First-principles data

* LiPdGaF₆ [P3̄1c]: DFT-r2SCAN (remark: without LO-TO splitting) highest Γ-point phonon frequency 579 cm^-1
* Sb2GaP3 [R3], on the lattice of In2GaP3: DFT-PBEsol (remark: without LO-TO splitting) highest Γ-point phonon frequency 382 cm^-1
* SrIrAlO₆ [P3̄1c]: GAM (remark: without LO-TO splitting) highest Γ-point phonon frequency 693 cm^-1
* In₃SbS₂ [Pmn2₁]: r2SCAN+rVV10 (remark: without LO-TO splitting) highest Γ-point phonon frequency 255 cm^-1
* K₂PdS₂ [Immm]: DFT-r2SCAN (remark: without LO-TO splitting) highest Γ-point phonon frequency 321 cm^-1
* CrW2 [C2/m]: DFT-PBEsol (remark: without LO-TO splitting) highest Γ-point phonon frequency 280 cm^-1
* Na₃Fe₂Cl₈ [C2/m]: r2SCAN+U+rVV10 (remark: has imaginary modes; without LO-TO splitting) highest Γ-point phonon frequency 342 cm^-1
* BaCdBO3F [P-6], on the lattice of BaZnBO3F: DFT-r2SCAN (remark: without LO-TO splitting) highest Γ-point phonon frequency 1308 cm^-1